Computed values

| Formula | Space group | Method | Result |
|---|---|---|---|
| Ni2AuGa | P4/mmm | GGA-PBEsol | cell volume V 51.07 Å³; number of formula units Z 1 |
| Y$_{6}$Co$_{3}$PdAu$_{2}$C$_{3}$ | C2/m, No. 12 | PET-OMat-S (machine-learned potential) | cell volume V (30 atoms) 542.4 Å³ |
| InAlSe$_{2}$ | I4/mcm, No. 140 | r2SCAN+rVV10 | cell volume V 401.3 Å³; number of formula units Z 4 |
| HgPbSTe | P3m1, No. 156 | MACE-MPA-0 (machine-learned potential) | cell volume V 146.1 Å³; number of formula units Z 1; volume per atom 36.53 Å³ |